Simulation summary

r²SCAN gives BaBe2(BO3)F3 (P63) an E_above_hull of 0.0 meV per atom, an atomization energy per atom of 6.07 eV per atom and a ρ_calc of 3.83 g/cm3.
r2SCAN+U gives Ba3Ti2TaO9 (P-3m1, no. 164) a modulus of hydrostatic compression of 165 GPa.
r2SCAN + SOC predicts that conduction electrons in BaSrHf2O6 (I-42m, no. 121) has a Seebeck coefficient (1e+18 cm⁻³ doping, 300 K) of -484 uV/K, a Seebeck coefficient (1e+19 cm⁻³ doping, 300 K) of -292 uV/K, a Seebeck coefficient (1e+20 cm⁻³ doping, 300 K) of -132 uV/K and a Seebeck coefficient (1e+21 cm⁻³ doping, 300 K) of -44 uV/K.
r²SCAN predicts that V2BC (Cmcm, no. 63) has an imaginary part of the interband dielectric function at 0.5 eV of 55, an imaginary part of the interband dielectric function at 0.75 eV of 35, an imaginary part of the interband dielectric function at 1 eV of 23, an imaginary part of the interband dielectric function at 1.25 eV of 26, an imaginary part of the interband dielectric function at 1.5 eV of 30 and an imaginary part of the interband dielectric function at 2 eV of 22.
HSE predicts that CaAgBiTe3 (P21/m, no. 11) has a calculated electronic band gap of 1.45 eV.
r2SCAN+rVV10 gives rhombohedral graphite (C) (at 2 GPa) (remark: without LO-TO splitting) a maximum zone-center phonon frequency (no LO-TO splitting) of 1600 1/cm. As measured, C (diamond, Fd-3m) at ambient pressure has a highest zone-centre phonon of 1332 cm⁻¹ (single crystal, Raman).
r²SCAN predicts that chalcopyrite CuBSe2 has a directionally averaged linear thermal expansion coefficient α_L at 1000 K of 11.1 ×10⁻⁶ K⁻¹.
r²SCAN predicts that Rh2AlIn (R-3m, no. 166) (2 + 2 superlattice) has a formation enthalpy of -0.77 eV per atom.